Simulation summary

compound; symmetry; system; theory; remark; result
GeZr3; P42/n; Zr(3d) photoemission peak, reference: zirconium, in space group 194; DFT-r2SCAN; -; "binding energy with respect to E_F 178.61 eV; core-level ΔE_b -0.19 eV; initial-state BE shift -0.20 eV; screening correction to the initial-state core-level shift 0.01 eV"
tetragonal CuGaS2(110) on rhombohedral GeTe(11-20); -; -; r²SCAN+rVV10; -; "smallest cross-interface atomic separation 2.40 angstrom; interface dipole Δ 0.42 eV"
In2Se2Te2Zn; P1; -; r²SCAN+rVV10; -; "formation energy relative to the convex hull 10 meV/atom; crystal binding energy relative to isolated atoms 3.08 eV per atom; calculated density 5.58 g/cm^3; formation energy E_f calculated with spin–orbit coupling (SOC) -0.592 eV per atom"
Al2SbSc5; I4/mcm; -; DFT-r2SCAN; -; "aluminum electric field gradient (V_zz) -1.50 ×10²¹ V/m²; asymmetry parameter η of the Al EFG tensor 0.62; Al quadrupolar coupling constant C_Q (absolute value) 5.30 MHz; highest Al NQR frequency 1.49 MHz; antimony electric field gradient (V_zz) -8.82 ×10²¹ V/m²; asymmetry parameter η of the Sb EFG tensor 0.00"
Bi2TiY6; P-62m; -; r²SCAN+rVV10; -; "titanium electric field gradient (V_zz) 2.46 ×10²¹ V/m²; asymmetry parameter η of the Ti EFG tensor 0.00; Ti quadrupolar coupling constant C_Q (absolute value) 14.7 MHz; highest Ti NQR frequency 3.15 MHz; bismuth electric field gradient (V_zz) 1.72 ×10²¹ V/m²; asymmetry parameter η of the Bi EFG tensor 0.00"
NbPSc; Pnma; -; DFT-r2SCAN; -; enthalpy of formation -1.16 eV per atom
SrZrZn4; P6/mmm; -; DFT-r2SCAN; -; ⟨ε_2^inter⟩ (800–2500 nm) 17
CuNiRhO4; Imma; -; r²SCAN+U; -; "intraband plasma frequency 1.50 eV; v_F,rms 1.71 ×10⁵ m/s; λ × ρ_0 39.9 ×10⁻¹⁶ Ω m²; ħω_p,min 1.40 eV; maximum plasma frequency 1.66 eV; ρλ product along the best axis 31.8 ×10⁻¹⁶ Ω m²"
Mg14NbSb; P-6m2; -; DFT-r2SCAN; -; volume 21.9 Å³/atom
KZrS2F; P21/m; -; DFT-r2SCAN; -; "K 3p PDOS per atom integrated over occupied states 6.0; normalized first moment of the occupied K 3p projected density of states about the VBM -12.45 eV; Zr 4d PDOS per atom integrated over occupied states 2.3; normalized first moment of the occupied Zr 4d projected density of states about the VBM -3.10 eV; S 3p PDOS per atom integrated over occupied states 4.8; normalized first moment of the occupied S 3p projected density of states about the VBM -1.60 eV"
BeNa6S4; P63mc; -; DFT-r2SCAN; -; "electron effective mass m_n* (density of states) 0.40 m₀; effective conduction band density of states (300 K) 6.4e+18 cm^-3; ΔE to next CB 1.25 eV; effective hole mass 1.5 m₀; hole density-of-states effective mass 2.1 m₀; N_V (300 K) 7.4e+19 cm^-3"
Ba2Au4Ga3Sb; P-4m2; -; DFT-r2SCAN; -; "Sb quadrupolar coupling constant C_Q (absolute value) 177 MHz; highest Sb NQR frequency 53.1 MHz"
Sb3AsTe6; P21/m; -; HSE06 + spin-orbit coupling; -; "thermopower S at room temperature (undoped, direction of third-highest electrical conductivity) 17 uV/K; thermopower S at 600 K (undoped, direction of third-highest electrical conductivity) 38 uV/K; thermopower S at 900 K (undoped, direction of third-highest electrical conductivity) -44 uV/K"
HNaSe; C2; -; DFT-PBEsol; -; "wavenumber of the lowest-lying optical phonon at the Brillouin zone centre (negative if imaginary) 48.44 cm⁻¹; average electronic part of the relative permittivity 2.954; static refractive index n(0) averaged over directions 1.719"
CuLaS2; P3m1; at 3 gigapascals; DFT-PBEsol; -; calculated smallest direct gap 1.844 eV
BiNi2Si2Ti; Pmn21; -; DFT-r2SCAN; -; net magnetic moment μ 0.00 μ_B/atom
DyFS; P4/nmm; -; r²SCAN+rVV10; -; enthalpy of formation -3.44 eV per atom
Mg2ScO2(PO4); C2/c; -; DFT-r2SCAN; -; "electron effective mass m_n* (density of states) 19 m₀; effective conduction band density of states (300 K) 2.1e+21 cm^-3; ΔE to next CB 0.00 eV; effective hole mass 4.9 m₀; hole density-of-states effective mass 8.5 m₀; N_V (300 K) 6.3e+20 cm^-3"
GdMn2O5; Pbam; -; r²SCAN+U; -; calculated minimum direct band gap 1.81 eV
Y2WCoSi2C; Cm; -; DFT-r2SCAN; -; "tungsten electric field gradient (V_zz) -24.2 ×10²¹ V/m²; asymmetry parameter η of the W EFG tensor 0.90; cobalt electric field gradient (V_zz) -2.51 ×10²¹ V/m²; asymmetry parameter η of the Co EFG tensor 0.88; Co quadrupolar coupling constant C_Q (absolute value) 25.5 MHz; highest Co NQR frequency 5.00 MHz"
BHf4N2; C2/m; -; DFT-r2SCAN; -; calculated energy gap 0.00 eV
Na2SnSe3; C2/m; -; r²SCAN+rVV10; -; "minimum Sn–Se interatomic distance 2.71 angstrom; minimum Na–Se interatomic distance 2.87 angstrom"
AuCa3Ga3Ge2; P-62m; -; DFT-r2SCAN; -; "dip position in the reflection spectrum 690 nm; reflectivity at the bottom of the spectral dip 56 %"
Pd3Te2; Cmcm; dilute Sb dopant; DFT-r2SCAN; it replaces Te; "enthalpy of dissolution per solute atom at saturation 0.15 eV; volume change of the host lattice -1.8 Å³ per solute atom"
P4/nmm SnO(001) on I-42d CuPN2(101); -; -; r²SCAN+rVV10; -; "work per unit area to separate the interface into two free surfaces 0.92 J/m2; smallest cross-interface atomic separation 2.21 angstrom; interface dipole Δ -0.42 eV"
TiNbN2; P4/mmm; (110) surface, ending in TiNbN2 over TiNbN2; DFT-r2SCAN; -; "outward displacement of the outermost Ti atoms relative to the slab centre -0.16 angstrom; outward displacement of the outermost Nb atoms relative to the slab centre -0.13 angstrom"
F3Nb2O2; C2/c; -; DFT-r2SCAN; -; "mean Bader charge on niobium atoms 2.33 e; mean Bader charge on oxygen atoms -1.21 e; mean Bader charge on fluorine atoms -0.75 e"
CrRhRuSi; F-43m; -; DFT-r2SCAN; -; net magnetic moment μ 0.00 μ_B/atom
CaSb3V; Pbcm; -; r²SCAN+rVV10; -; N(E_F) 0.21 per eV per atom
Mg2N3Nb; P21/c; temperature: 600, bands: hse06, carriers: holes, doping: 19; AMSET without the carriers' screening of phonons (r²SCAN's bands fitted to HSE06's, with spin-orbit coupling); -; "AMSET hole drift mobility at T = 600 K 18 cm2/V·s; AMSET hole mobility along the second-best axis at 600 K 10 cm2/V·s; polar optical phonon (POP) fraction of intrinsic hole scattering at 600 K 99 %; hole POP scattering rate at 600 K (undoped crystal) 117.1 per ps; μ_p from AMSET at 600 K and 10¹⁹ holes/cm³ 16 cm2/V·s; p-type conductivity at p = 10¹⁹ cm⁻³ and 600 K (AMSET) 25 S/cm"
Co2MgY2; P4/mbm; -; DFT-r2SCAN; -; "interband contribution to ε_2 at 0.5 eV 54; interband contribution to ε_2 at 0.75 eV 50; interband contribution to ε_2 at 1 eV 41; interband contribution to ε_2 at 1.25 eV 40; interband contribution to ε_2 at 1.5 eV 27; interband contribution to ε_2 at 2 eV 20"
Rh2Ru7; P-31m; -; DFT-HSE06; -; wavenumber of the lowest-lying optical phonon at the Brillouin zone centre (negative if imaginary) 119.9 cm⁻¹